Calculations on a dilute In solute in C40 TaSi2 in P6222 with r2SCAN meta-GGA (remark: it replaces Si; with a chemical potential of -0.22 eV for the replaced atom) yield a heat of solution from its element of 1.63 eV.
Calculations on a dilute solid solution of zirconium in Mn6Ge2B in P-62m with r2SCAN meta-GGA (remark: it replaces Mn; with a chemical potential of -0.09 eV for the replaced atom) yield a heat of solution from its element of -0.73 eV.
Calculations on a dilute Al solute in Bi3Te2S in P-3m1 with r2SCAN+rVV10 (remark: it replaces Bi; with a chemical potential of 0.0 eV for the replaced atom) yield a heat of solution from its element of -0.97 eV.
With r2SCAN meta-GGA, we obtain for dilute substitutional B on the Si site in Pt2LuSi in Pnma (remark: with a chemical potential of -1.17 eV for the replaced atom) a heat of solution from its element of 0.44 eV.